Computed values

Hf6CoZn5 (Immm); DFT-r2SCAN; net magnetic moment μ 0.00 μB per atom
mercury indium uranium chloride HgInUCl6 (P-31c, no. 163); r2SCAN+rVV10; net magnetic moment μ 0.00 μB per atom
TaV3O8 (Immm); r2SCAN+U; net magnetic moment μ 0.33 μB per atom
Ba5Pt2In (I4/mcm); DFT-r2SCAN; net magnetic moment μ 0.03 μB per atom
Y-Mg-Ru compound Y10Mg3Ru (P63/mmc, no. 194); DFT-r2SCAN; net magnetic moment μ 0.00 μB per atom
Ti3RuFe2Ge3 (Ima2); DFT-PBE; net magnetic moment μ 0.00 μB per atom
rubidium lithium cobalt selenide RbLiCoSe2 (I-4m2, no. 119); DFT-HSE06 (remark: not the ground state); net magnetic moment μ 0.60 μB per atom
La-Co-Rh-Ga compound LaCoRh2Ga4 (R-3m, no. 166); DFT-r2SCAN; net magnetic moment μ 0.00 μB per atom
strontium molybdenum oxide SrMoO3 (P21/m, no. 11); r2SCAN+U; net magnetic moment μ 0.00 μB per atom
Sb2SeBr (R-3m, no. 166); r2SCAN+rVV10; net magnetic moment μ 0.00 μB per atom
TiAl3-type TaPd3; DFT-HSE06; net magnetic moment μ 0.04 μB per atom
barium tantalum oxide Ba2TaO4 (Pnma, no. 62); DFT-r2SCAN (remark: the magnetic order is undecided); net magnetic moment μ 0.14 μB per atom